Simulation summary

* AuVO<sub>3</sub> (Cm, No. 8): PBEsol ⟨d<sub>NN</sub>⟩ (Au site, 4-fold coordination) 2.557 Å